Simulation summary

formula & symmetry & method & result \\
\hline
triclinic Ca$_4$RhIn & P$\bar{1}$, no. 2 & DFT-r2SCAN & volume of the conventional unit cell (Z = 2) 356.4 Å³; volume per atom 29.70 Å³ \\
orthorhombic VRuIrPt & Pmmm, no. 47 & r2SCAN-L & volume of the unit cell (Z = 1) 56.57 Å³ \\
monoclinic HfMoZr$_4$N$_6$ & Pm, no. 6 & DFT-PBEsol & cell volume V 136.7 Å³; number of atoms in the cell 12 \\
tetragonal Sc$_2$RhAu & P4/mmm, no. 123 & r2SCAN-L & cell volume V 72.71 Å³; number of atoms in the cell 4 \\